Computed values

Compound; Symmetry; Functional; Result
NaLi2Cu2O4; C2/m; r2SCAN meta-GGA; "conventional cell volume 188.1 Å³; number of formula units Z 2"
Cu1 Mg9 O10; P-3m1, trigonal; GGA-PBE; "conventional cell volume 200.6 Å³; number of formula units Z 1"
ordered Cs0.4K1.6UO4; I4/m, tetragonal; r2SCAN+rVV10; conventional cell volume (70 atoms) 1270 Å³
Ba2 Ga1 O6 Ta1; Fm-3m, cubic; r2SCAN meta-GGA; "conventional cell volume 525.7 Å³; number of atoms in the cell 40"
Ga1 In3 N6 Sc2; P4mm, tetragonal; SevenNet-0 (machine-learned potential); conventional cell volume (12 atoms) 145.0 Å³
Ba2PtAl; Amm2; r2SCAN meta-GGA; "conventional cell volume 267.9 Å³; number of atoms in the cell 8"
Li5Si2; R-3m; GGA-PBE; "conventional cell volume (hexagonal axes, Z = 3) 298.2 Å³; volume per atom 14.20 Å³"
K3Ca(BO3)2; P-3m1; r2SCAN meta-GGA; "conventional cell volume 184.3 Å³; number of atoms in the cell 12"
Ac2O2Te; I4/mmm; r2SCAN meta-GGA; conventional cell volume (10 atoms) 247.4 Å³
Li4CaBi2; R-3m; r2SCAN meta-GGA; "conventional cell volume (hexagonal axes) 487.0 Å³; number of atoms in the cell 21; volume per atom 23.19 Å³"
Be8 Ge1 Te12 Zn3; P1, triclinic; r2SCANh; conventional cell volume (Z = 1) 598.6 Å³
Ge1 S4 Tl1 Y1; P2_1/m, monoclinic; r2SCAN+rVV10; "conventional cell volume 344.0 Å³; number of formula units Z 2"